First-principles data

| formula | symmetry | method | result |
|---|---|---|---|
| Cs2Li4SbAs | Pmm2 | r²SCAN+rVV10 | cell volume 230.9 Å³; number of formula units Z 1 |
| InAlSiTe4 | I222 | r²SCAN+rVV10 | unit cell volume 461.4 Å³; number of formula units Z 2 |
| scheelite-type SrMoO4 | I41/a | SevenNet-l3i5 (machine-learned potential) | unit-cell volume 367.2 Å³; number of formula units Z 4 |
| AgIn3As2S2 | P-4m2 | r²SCAN+rVV10 | cell volume V 209.2 Å³; number of formula units Z 1 |
| RbCrVCl6 | P-31c | r²SCAN | cell volume V 505.4 Å³; number of formula units Z 2; volume per atom 28.08 Å³ |
| BaTi(PO4)2 | C2/m | r²SCAN | unit-cell volume 332.6 Å³; number of atoms in the cell 24 |
| Lu2ZnS4 | Fd-3m | GGA-PBE | unit cell volume (Z = 8) 1273 Å³ |
| OsIr2 | P3112 | r²SCAN+rVV10 | unit cell volume 126.2 Å³; number of formula units Z 3; volume per atom 14.02 Å³ |
| YCuAsI | P-3m1 | HSE | cell volume 220.0 Å³; number of atoms in the cell 8 |
| ThO2 | I41/amd | SevenNet-l3i5 (machine-learned potential) | unit cell volume 240.3 Å³; number of atoms in the cell 12; volume per atom 20.02 Å³ |
| BiCmTe3 | R3m | r²SCAN+rVV10 | unit cell volume (hexagonal axes) 530.2 Å³; number of atoms in the cell 15 |
| B2 RhTi | - | TM | unit cell volume 29.47 Å³; number of atoms in the cell 2 |
| pyrochlore Bi2Ir2O7 | - | r²SCAN | cell volume V (Z = 8) 1104 Å³ |
| CuReO4 | I-4 | r²SCAN | unit cell volume (12 atoms) 274.2 Å³ |
| MgSnAs2 | Cm | PET-MAD-S 1.6 (machine-learned potential) | unit cell volume 223.1 Å³; number of atoms in the cell 8 |
| CrCo2PdN | P4/mmm | MS1 | unit cell volume 56.73 Å³; number of atoms in the cell 5; volume per atom 11.35 Å³ |